r2SCAN predicts that YPt3B2 [P6/mmm] (on the lattice of YRu3B2) has a calculated energy gap of 0.0 eV.

r2SCAN predicts that the (130) facet of hafnium zirconium nitride HfZrN [Pmn21] has a γ_surf of 2.4 J/m^2.